{"formula": "AgAl", "sg": "P3m1", "xc": "GGA-PBEsol", "lattice parameter a [Å]": 2.921, "c lattice constant [Å]": 8.834, "ρ_calc [g/cm³]": 6.859, "mean nearest-neighbor separation [Å]": 2.723}
{"formula": "SnSi2O6", "sg": "C2, monoclinic", "case": "Ga_Sn, 1 in 4", "xc": "GGA-PBE", "lattice parameter a [Å]": 9.325, "lattice parameter b [Å]": 4.975, "c lattice constant [Å]": 5.735, "mean distance between the dopant and its 4 nearest neighbours [Å]": 1.847, "per-atom volume change ΔV/V_0 [%]": -0.697}